Calculations on intermetallic VW$_{2}$Al [P4$_{2}$/mmc] with r2SCAN yield a zz component of the V electric-field-gradient tensor in its principal axis system of 2.60 ×10²¹ V/m², an EFG asymmetry parameter η at the V site of 0.00, an absolute value of eQV_zz/h at the vanadium nucleus of 3.27 MHz, a highest-frequency V NQR line of 0.701 MHz, a zz component of the W electric-field-gradient tensor in its principal axis system of 9.70 ×10²¹ V/m² and an EFG asymmetry parameter η at the W site of 0.87.
With r2SCAN+rVV10, we obtain for LaIrBr [P-3m1] an ε$_{2}$ at 0.5 eV excluding the intraband (Drude) term of 0.00, an ε$_{2}$ at 0.75 eV excluding the intraband (Drude) term of 1.5, an ε$_{2}$ at 1 eV excluding the intraband (Drude) term of 11, an ε$_{2}$ at 1.25 eV excluding the intraband (Drude) term of 19, an ε$_{2}$ at 1.5 eV excluding the intraband (Drude) term of 12 and an ε$_{2}$ at 2 eV excluding the intraband (Drude) term of 8.7.
Calculations on $\mathrm{V_{Ge}}$ in Ag$_{2}$MgGeS$_{4}$ [I$\bar{4}$] with r2SCAN with HSE06 band edges yield a number of unpaired spins in charge state +2 of 0.00, a number of unpaired spins in charge state +1 of 1, a number of unpaired spins in charge state 0 of 0.00 and a number of unpaired spins in charge state -2 of 0.00.
Calculations on NaAg(BF$_{4}$)$_{2}$ [R$\bar{3}$] with r2SCAN yield an E$_{hull}$ of 22 meV per atom, a cohesive energy of the solid of 4.77 eV/atom and a density of 3.69 g/cc.
With PBEsol, we obtain for intermetallic Ni$_{2}$CuIn [P4/mmm] a DOS within ~0.2 eV of E$_{F}$ of 0.346 states/eV per atom, a G$_{VRH}$ of 71.58 GPa, a modulus of elasticity (Hill average) of 187.8 GPa, a second-order elastic constant C$_{11}$ of 232.1 GPa, a second-order elastic constant C$_{12}$ of 122.4 GPa and a second-order elastic constant C$_{13}$ of 141.9 GPa.
Calculations on Sr4OBr6 [P63mc] (at 600 K) with r2SCAN+rVV10 yield a median mean free path of heat-carrying phonons of 7.5 nm, a v$_{median}$ of heat-carrying phonons of 1.7 km s⁻¹ and a median relaxation time τ of the heat carriers of 3.7 ps.
With PBEsol+D3(BJ), we obtain for thallium indium chloride (TlInCl$_{6}$) [C2] a conduction-band effective mass of 0.97 m₀.
With OFR2, we obtain for β-AgI [P6$_{3}$mc] a rigidity modulus μ of the isotropic aggregate of 4.72 GPa, an orientation-averaged Young's modulus of 13.5 GPa, a ν$_{iso}$ of 0.434, a second-order elastic constant C$_{11}$ of 39.1 GPa, a second-order elastic constant C$_{12}$ of 30.1 GPa and a second-order elastic constant C$_{13}$ of 31.1 GPa. In experiments on it, the shear modulus is 4.4 GPa (β), the Young's modulus is 12 GPa (β), the Poisson's ratio is 0.413 (wurtzite, 298 K, Hill average of measured single-crystal constants, ultrasonic pulse), the C11 is 29.3 GPa (wurtzite, 298 K), the C12 is 21.3 GPa (wurtzite, 298 K) and the C13 is 19.6 GPa (wurtzite, 298 K).
Calculations on FeNiGe$_{2}$P$_{6}$ [C2] with r2SCAN yield an enthalpy of formation of -0.15 eV/atom.
With LDA, we obtain for iron cobalt platinum nitride (FeCo$_{2}$PtN) [P4/mmm] (+1% (001) biaxial strain) a V/N of 10.5 A^3/atom.
Calculations on titanium tantalum gallium carbide (TiTaGaC) [P$\bar{3}$m1] (-3% (0001) biaxial strain) with PBEsol yield a V/N of 13.1 A^3/atom.
Calculations on the ScPO$_{4}$(100) (zircon structure)–Ni(111) interface with r2SCAN+rVV10 yield an equilibrium interfacial distance d$_{0}$ of 1.95 angstrom.
With r2SCAN, we obtain for LaFeAsO [P4/nmm] (at T = 600 K) a median heat-carrier speed in the least thermally conductive direction of 2.0 km s⁻¹ and a median relaxation time τ of the heat carriers in the most thermally resistive direction of 18 ps.
With r2SCAN+rVV10, we obtain for F$\bar{4}$3m CdS(110)/P3$_{1}$21 BeF$_{2}$(10$\bar{1}$1) a W$_{sep}$ of 0.468 J/m2, a closest atomic contact across the interface of 2.18 angstrom and an interface dipole of -1.49 eV.
Calculations on C6H4Cl2N2NiO [P2/c] (at 300 K) with r2SCAN+rVV10 yield a v$_{median}$ of heat-carrying phonons of 2.1 km s⁻¹.
With HSE06, we obtain for InScB$_{2}$N$_{4}$ [I$\bar{4}$2m] (in the InGaB$_{2}$N$_{4}$ lattice) a mean nearest-neighbor separation of 1.733 angstrom and a mean distance between the scandium site and the 4 closest atoms of 1.995 angstrom.
With AMSET (on r2SCAN's bands), we obtain for calcium lead telluride (Ca$_{2}$PbTe$_{3}$) [Immm] (light: 638, lifetime: 1, gap: HSE06, bands: semilocal) an electron mobility in the cell of 52.3 cm² V⁻¹ s⁻¹ and a μ$_{p}$ in the cell of 60.6 cm² V⁻¹ s⁻¹.
With r2SCAN, we obtain for intermetallic Sc$_{2}$NiRh [P4/mmm] an ε$_{2}$ at 0.5 eV excluding the intraband (Drude) term of 63, an ε$_{2}$ at 0.75 eV excluding the intraband (Drude) term of 55, an ε$_{2}$ at 1 eV excluding the intraband (Drude) term of 29, an ε$_{2}$ at 1.25 eV excluding the intraband (Drude) term of 16, an ε$_{2}$ at 1.5 eV excluding the intraband (Drude) term of 11 and an ε$_{2}$ at 2 eV excluding the intraband (Drude) term of 7.5.
Calculations on SrCaTeSe [R3m] with r2SCAN and r2SCAN+rVV10 yield a static ε$_{r}$ of 10.8.
With HSE06, we obtain for Ru 3d5/2 core-level photoemission in intermetallic RuAl$_{6}$ [Cmcm] a core-level binding energy referenced to the Fermi level of 278.40 eV.
Calculations on palladium phosphide (Pd$_{4}$P) [Pm] with r2SCAN yield a mean atoms-in-molecules (AIM) charge on Pd of -0.04 e and a mean atoms-in-molecules (AIM) charge on P of 0.18 e.
With r2SCAN, we obtain for a TiSi/GaN(0001) Schottky junction a γ$_{int}$ of 0.48 J/m2.
Calculations on MgZn$_{3}$S$_{2}$Se$_{2}$ [Amm2] with r2SCAN yield a minimum optical phonon frequency ω$_{min}$ at the Γ point (imaginary modes negative) of 60.37 cm⁻¹, an average lattice thermal conductivity at room temperature of 12.57 W/m-K and a κ$_{l}$,avg (300 K, no isotope scattering) of 13.13 W/m-K.
Calculations on GaB$_{5}$P$_{6}$ [P3m1] (-1.5% (10$\bar{1}$0) biaxial strain) with HSE06 yield a calculated bandgap energy of 0.00 eV.